Calculated properties

compound  space group  functional  result
Cs$_{3}$LiCr$_{2}$Br$_{9}$  P$\bar{3}$m1  r²SCAN+U+rVV10  nearest neighbours (Cr–Br) 2.54 Å; nearest neighbours (Li–Br) 2.74 Å; nearest neighbours (Cs–Br) 3.71 Å
TlV(SeO$_{4}$)$_{2}$  C2/m  r²SCAN  nearest neighbours (Se–O) 1.62 Å; nearest neighbours (V–O) 1.99 Å; nearest neighbours (Tl–O) 2.94 Å
TiFePd$_{14}$  P4/mmm  r²SCAN  nearest neighbours (Ti–Pd) 2.70 Å; nearest neighbours (Fe–Pd) 2.71 Å; nearest neighbours (Pd–Pd) 2.71 Å
Ti$_{2}$PtGa  P4/mmm  r²SCAN  nearest neighbours (Ti–Pt) 2.75 Å; nearest neighbours (Ti–Ga) 2.77 Å
Rb2AlU3O12  R-3m  r²SCAN  nearest neighbours (Al–O) 1.89 Å; nearest neighbours (U–O) 1.94 Å; nearest neighbours (Rb–O) 3.29 Å
PaCoPN  P4/nmm  r²SCAN  nearest neighbours (Co–P) 2.21 Å; nearest neighbours (Pa–N) 2.27 Å
Ca$_{5}$CuZn$_{4}$  P4/mmm  r²SCAN  nearest neighbours (Ca–Cu) 3.10 Å; nearest neighbours (Ca–Zn) 3.15 Å
YScNiRh  F$\bar{4}$3m  r²SCAN  nearest neighbours (Sc–Ni) 2.85 Å; nearest neighbours (Y–Ni) 2.85 Å; nearest neighbours (Y–Rh) 2.85 Å
KAgSc$_{2}$Br$_{8}$  P2/m  r²SCAN+rVV10  nearest neighbours (Sc–Br) 2.59 Å; nearest neighbours (Ag–Br) 2.82 Å; nearest neighbours (K–Br) 3.04 Å
ZrTe$_{2}$  C2/m  r²SCAN+rVV10  nearest neighbours (Zr–Te) 2.89 Å
TiNbAlC  P$\bar{3}$m1  r²SCAN  nearest neighbours (Ti–C) 2.11 Å; nearest neighbours (Nb–C) 2.18 Å; nearest neighbours (Nb–Al) 2.88 Å
HoSeF  Pnma  r²SCAN  nearest neighbours (Ho–F) 2.26 Å; nearest neighbours (Ho–Se) 2.82 Å
Na$_{6}$BaI$_{8}$  Fm$\bar{3}$m  r²SCAN+rVV10  nearest neighbours (Na–I) 3.23 Å; nearest neighbours (Ba–I) 3.38 Å
HfZr8  I4/mmm  r²SCAN  nearest neighbours (Zr–Zr) 3.17 Å; nearest neighbours (Hf–Zr) 3.19 Å
IrTeI  P2$_{1}$/m  r²SCAN+rVV10  nearest neighbours (Ir–Te) 2.61 Å; nearest neighbours (Ir–I) 2.76 Å
Ni14GeSi  P4/mmm  r²SCAN  nearest neighbours (Ni–Ni) 2.45 Å; nearest neighbours (Ni–Si) 2.46 Å; nearest neighbours (Ni–Ge) 2.48 Å